formula, space group, method, isobaric heat capacity Cp at 300 K (PBEsol) [J/(mol K)], experimental value
zircon-type hafnium(IV) silicate (HfSiO4), -, "PBEsol, quasi-harmonic to first order, at constant pressure", 102.0, -
ε-Ag3Sn, Pmmn, "PBEsol, quasi-harmonic to first order, at constant pressure, with the electrons' part, if any", 103.6, -
nickel triphosphide (NiP3), Im-3, "PBEsol, quasi-harmonic to first order, at constant pressure, with the electrons' part, if any", 86.4, -
Ca2Zn2HfN4, R-3m, "PBEsol, quasi-harmonic to first order, at constant pressure, with the electrons' part, if any", 187.2, -
C40 VSi2, P6422, "PBEsol, quasi-harmonic to first order, at constant pressure, with the electrons' part, if any", 64.2, heat capacity 63.45 J/(mol K) (298.15 K)
Sr2TiTaO6, I4/m, "PBEsol, quasi-harmonic to first order, at constant pressure", 206, -
potassium fluoroboratoberyllate (KBe2(BO3)F2), R32, "PBEsol, quasi-harmonic to first order, at constant pressure", 144.9, -
ZnPd2AuO6, Cmmm, "PBEsol, quasi-harmonic to first order, at constant pressure", 197, -
HoHf3TaC5, R3m, "PBEsol, quasi-harmonic to first order, at constant pressure", 193, -
Ho2CoGe6, Amm2, "PBEsol, quasi-harmonic to first order, at constant pressure, with the electrons' part, if any", 220.5, -
Ba3Sr, P63/mmc, "PBEsol, quasi-harmonic to first order, at constant pressure, with the electrons' part, if any", 105.2, -